Formula	Symmetry	Case	Functional	Remark	Result
Nb2PtPd3	Pmm2, No. 25	under biaxial strain of +1.5% in the (100) plane	HSE06	-	density of states within about 0.2 eV of the Fermi energy 0.467 states/eV per atom
Sc3Pd2Ni	P4/mmm, No. 123	-	HSE06	-	density of states within about 0.2 eV of the Fermi energy 0.506 states/eV per atom
RuRh2Pt	I4/mmm	-	PBEsol	-	density of states within about 0.2 eV of the Fermi energy 1.108 states/eV per atom; ⟨v_F⟩ 4.720 10⁵ m/s; G_VRH 182.4 GPa; VRH-averaged elastic modulus E 457.2 GPa; C11 490.5 GPa; C12 222.2 GPa
Zr4PbC2Se	P-6m2, No. 187	in the unit cell of Zr4SnC2Se	vdW-DF3-opt2	-	density of states within about 0.2 eV of the Fermi energy 0.361 states/eV per atom
Ba2Li6In	P-3m1, No. 164	-	HSE06	-	density of states within about 0.2 eV of the Fermi energy 0.415 states/eV per atom; C11 25.40 GPa; C12 8.69 GPa; C13 10.93 GPa; C33 21.66 GPa; C44 -2.66 GPa
MnCoPt6Ni	Fmm2, No. 42	-	r2SCAN	-	density of states within about 0.2 eV of the Fermi energy 0.710 states/eV per atom; spin polarisation of the electronic states near the Fermi level -12.19 %; maximum site-projected spin moment 3.918 μB
ZnNbPt2	P4/mmm, No. 123	-	r2SCAN	-	density of states within about 0.2 eV of the Fermi energy 0.358 states/eV per atom
VBiTe	Pmn21, No. 31	-	r2SCAN	not the ground state	density of states within about 0.2 eV of the Fermi energy 0.658 states/eV per atom; spin polarisation of the electronic states near the Fermi level 70.07 %; maximum site-projected spin moment 2.381 μB
Ta4CoSi	I422, No. 97	+1.6% uniaxial deformation along [110]	HSE06	-	density of states within about 0.2 eV of the Fermi energy 0.727 states/eV per atom; strain energy 4.055 meV per atom; uniaxial stress (tension positive) 5.016 GPa
Pt2CuGa2	P-3m1, No. 164	-	rev-vdW-DF2	-	density of states within about 0.2 eV of the Fermi energy 0.373 states/eV per atom
V4Cr3	Cm, No. 8	-	PBEsol	-	density of states within about 0.2 eV of the Fermi energy 0.989 states/eV per atom; G_VRH 57.15 GPa; VRH-averaged elastic modulus E 158.4 GPa; ν_VRH 0.386; polycrystalline P-wave velocity 6.588 km/s; transverse elastic wave velocity in the polycrystal 2.843 km/s
IrInO4(0 0 1)	P2/c, No. 13	5.3 Å thin film	PBEsol	-	density of states within about 0.2 eV of the Fermi energy 0.697 states/eV per atom
ScPtCuIn	F-43m, No. 216	-	r²SCAN+SOC	-	density of states within about 0.2 eV of the Fermi energy 0.471 states/eV per atom; ⟨v_F⟩ 5.592 10⁵ m/s
MoReS3Se	Cm, No. 8	atomically thin sheet, layer count 1	optB88-vdW	-	density of states within about 0.2 eV of the Fermi energy 0.564 states/eV per atom
Ca3InNSb2	Immm, No. 71	-	r2SCAN	-	density of states within about 0.2 eV of the Fermi energy 0.088 states/eV per atom
Sn4SiGe3	R3m	-	r²SCAN+rVV10+SOC	-	density of states within about 0.2 eV of the Fermi energy 0.093 states/eV per atom
Hf2NbGa	-	film, in (110) orientation,, ~7 Å thick, outermost Ga replaced by In	r2SCAN	-	density of states within about 0.2 eV of the Fermi energy 0.932 states/eV per atom
Zr6PdIn(1 0 0)	I4/mmm, No. 139	11.0 Å thin film	r2SCAN	-	density of states within about 0.2 eV of the Fermi energy 1.129 states/eV per atom
Ti3NbSi2	Cmmm, No. 65	-	MS1	-	density of states within about 0.2 eV of the Fermi energy 0.733 states/eV per atom
ZrHfNi2Ge4	P4mm, No. 99	-	r2SCAN	doubtful: the cells may be in different spin or electronic states, so their differences needn't come from the stated change	density of states within about 0.2 eV of the Fermi energy 0.568 states/eV per atom
YRh2Zn3	P6/mmm, No. 191	-	PBEsol	-	density of states within about 0.2 eV of the Fermi energy 0.582 states/eV per atom; G_VRH 51.34 GPa; VRH-averaged elastic modulus E 136.7 GPa; C11 178.2 GPa; C12 99.31 GPa; C13 105.5 GPa
AuIn2Cu2Sb	R-3m	-	PBEsol	-	density of states within about 0.2 eV of the Fermi energy 0.318 states/eV per atom; G_VRH 9.75 GPa; VRH-averaged elastic modulus E 28.17 GPa; C11 107.7 GPa; C12 88.26 GPa; C13 72.76 GPa
ScIrRh6	Fm-3m, No. 225	-	vdW-DF-C09	-	density of states within about 0.2 eV of the Fermi energy 0.915 states/eV per atom
WC-type zirconium monosulfide	-	-	HSE06	-	density of states within about 0.2 eV of the Fermi energy 0.056 states/eV per atom